## dolomite (CaMg(CO3)2), (01-12) face, C-terminated, with O beneath
r²SCAN results
E − E_VBM of occupied surface states: 0.57 eV
direction-averaged surface stress (tensile positive): 0.5 N/m

## Sr2CrTaO6(110) (No. 225), terminated by half a plane of O, with Sr2CrTaO2 beneath
r2SCAN+U results
E − E_VBM of occupied surface states: 0.55 eV
direction-averaged surface stress (tensile positive): 0.7 N/m

## NiPdF6(10-11) (No. 148), terminated by half a plane of Ni, with F beneath
r2SCAN+U results
E − E_VBM of occupied surface states: 0.81 eV
direction-averaged surface stress (tensile positive): -1.3 N/m

## Be4TeO7(110) (No. 216), terminated by half a plane of Be2O4, with Be2TeO3 beneath
r²SCAN results
E − E_VBM of occupied surface states: 0.64 eV
direction-averaged surface stress (tensile positive): -0.6 N/m

## Cs3HgCl5(011) (No. 62), Cl-terminated, with Cl and Cs beneath
r2SCAN+rVV10 results
E − E_VBM of occupied surface states: 0.48 eV
direction-averaged surface stress (tensile positive): -0.1 N/m

## rocksalt NaBr(110), NaBr-terminated, with NaBr beneath
r2SCAN+rVV10 results
E − E_VBM of occupied surface states: 0.43 eV
empty surface state depth below E_C: 0.14 eV
direction-averaged surface stress (tensile positive): 0.2 N/m

## kyanite (Al2SiO5), (100) face, terminated by O (out of AlO), with Al (out of AlO) and O beneath
r²SCAN results
E − E_VBM of occupied surface states: 0.60 eV
empty surface state depth below E_C: 0.74 eV
direction-averaged surface stress (tensile positive): -0.9 N/m

## Ba4Hf3O10(105) (No. 139), terminated by half a plane of Ba2O, with O beneath
r²SCAN results
E − E_VBM of occupied surface states: 0.54 eV
empty surface state depth below E_C: 1.26 eV
direction-averaged surface stress (tensile positive): 0.7 N/m

## SO3 (P21/c), (10-1) surface, ending in 2 O over S
r2SCAN+rVV10 results
E − E_VBM of occupied surface states: 0.90 eV
empty surface state depth below E_C: 0.46 eV
direction-averaged surface stress (tensile positive): 0.1 N/m

## Cu[B(OH)4]Cl (P4/n), (102) surface, ending in half a plane of H over O (out of OH), half a plane of Cu2O2H2Cl2, H (out of OH), BO, O, half a plane of H and 2 H
r²SCAN results
E − E_VBM of occupied surface states: 0.14 eV
empty surface state depth below E_C: 0.66 eV
direction-averaged surface stress (tensile positive): 0.2 N/m

## FeNF2 (C2/m), (401) surface, ending in F over Fe
r2SCAN+U+rVV10 results
E − E_VBM of occupied surface states: 0.36 eV
empty surface state depth below E_C: 0.74 eV
direction-averaged surface stress (tensile positive): 0.5 N/m

## Sr2CaTeO6 (P21/c), (10-1) surface, ending in O over O and O
r²SCAN results
E − E_VBM of occupied surface states: 1.25 eV
empty surface state depth below E_C: 1.33 eV
direction-averaged surface stress (tensile positive): 0.8 N/m

## BaNb2O6(100) (No. 55), O-terminated, with O and O beneath
r²SCAN results
E − E_VBM of occupied surface states: 0.34 eV
direction-averaged surface stress (tensile positive): 2.1 N/m

## Sr2YAlS5(010) (No. 36), S-terminated, with S beneath
r²SCAN results
E − E_VBM of occupied surface states: 1.02 eV
direction-averaged surface stress (tensile positive): -0.4 N/m

## TiGeVO6 (P42nm), (110) surface, ending in 3 O over Ti2Ge2V2O6
r2SCAN+U results
E − E_VBM of occupied surface states: 0.75 eV
empty surface state depth below E_C: 0.18 eV
direction-averaged surface stress (tensile positive): 1.4 N/m

## NaSbF6(100) (No. 225), F-terminated, with NaSbF4 beneath
r²SCAN results
E − E_VBM of occupied surface states: 0.13 eV
direction-averaged surface stress (tensile positive): 0.2 N/m

## BaAl4S7(110) (No. 31), Al-terminated, with S beneath
r²SCAN results
E − E_VBM of occupied surface states: 0.72 eV
direction-averaged surface stress (tensile positive): 0.4 N/m

## Ca2AlSbO6(010) (No. 14), terminated by 2 O, with Ca beneath
r²SCAN results
E − E_VBM of occupied surface states: 0.97 eV
empty surface state depth below E_C: 0.98 eV
direction-averaged surface stress (tensile positive): 0.9 N/m

## Sr6BiFe(BO3)6(31-42) (No. 148), terminated by 2 O, with O beneath
r2SCAN+U results
E − E_VBM of occupied surface states: 1.20 eV
empty surface state depth below E_C: 0.15 eV
direction-averaged surface stress (tensile positive): 0.3 N/m